Simulation summary

crystal, space group, functional, result
rhombohedral Co3AlO6, R3, r2SCAN+U, unit-cell volume (hexagonal axes) 255.3 Å³; number of atoms in the cell 30
A15 Mo3Ga, -, PET-OMat-S (machine-learned potential), unit-cell volume (Z = 2) 121.9 Å³
hexagonal CoSi (cobalt monosilicide), P63/mmc, GGA-PBE, unit-cell volume 49.59 Å³; number of atoms in the cell 4
cubic Mn (manganese), I-43m, r²SCAN, unit-cell volume (58 atoms) 829.4 Å³
Fe3Al2Si4, Cmcm, r2SCAN+rVV10, unit-cell volume 436.3 Å³; number of atoms in the cell 36
orthorhombic HfSiO4 (hafnium silicate), Cmmm, GGA-PBEsol, unit-cell volume (12 atoms) 122.9 Å³
t-selenium, -, HSE06+D3, unit-cell volume (3 atoms) 88.55 Å³
cubic NaBa4Ta3O12, Im-3m, HSE, unit-cell volume (40 atoms) 566.9 Å³; volume per atom 14.17 Å³
trigonal In3AlP3As, P3m1, GGA-PBEsol, unit-cell volume 197.9 Å³; number of atoms in the cell 8
NaSrSeCl, R3m, r²SCAN, unit-cell volume (hexagonal axes) 336.8 Å³; number of formula units Z 3
orthorhombic Ag3Cu3Sn2, Pmm2, GGA-PBEsol, unit-cell volume (8 atoms) 129.1 Å³; volume per atom 16.14 Å³
tetragonal ZrCuAs2, P4/nmm, GGA-PBE, unit-cell volume (8 atoms) 137.3 Å³; volume per atom 17.16 Å³
monoclinic Si6C5, C2/m, MACE-MPA-0 (machine-learned potential), unit-cell volume (Z = 2) 213.1 Å³; volume per atom 9.685 Å³
monoclinic Ti2N2ClF, P21/m, r2SCAN+rVV10, unit-cell volume (12 atoms) 176.8 Å³; volume per atom 14.73 Å³
orthorhombic AuAlSe2, Pmn21, SevenNet-0+D3(BJ) (machine-learned potential), unit-cell volume (Z = 2) 188.0 Å³; volume per atom 23.51 Å³
Zr, Fm-3m, GGA-PBE, unit-cell volume 92.65 Å³; number of atoms in the cell 4; volume per atom 23.16 Å³
fcc rhodium metal, -, GGA-PBEsol, unit-cell volume (4 atoms) 53.99 Å³
rhombohedral RbCd2BO3BrCl, R3, HSE, unit-cell volume (hexagonal axes) 725.6 Å³; number of atoms in the cell 27
La3YO4I4, I4mm, PBE+D3(BJ), unit-cell volume 603.6 Å³; number of formula units Z 2
monoclinic NbV2Ga3, C2/m, PET-OMAD-S (machine-learned potential), unit-cell volume 172.7 Å³; number of formula units Z 2
tetragonal PrFe9As4, I4/mcm, GGA-PBE, unit-cell volume (Z = 4) 782.9 Å³; volume per atom 13.98 Å³
YAgO2, P63/mmc, BEEF-vdW, unit-cell volume (Z = 2) 136.9 Å³
1T-tantalum diselenide, -, r2SCAN+D4, unit-cell volume (Z = 1) 67.38 Å³; volume per atom 22.46 Å³
triclinic VO[BO2(OH)2], P-1, r2SCAN+U+rVV10, unit-cell volume (36 atoms) 364.0 Å³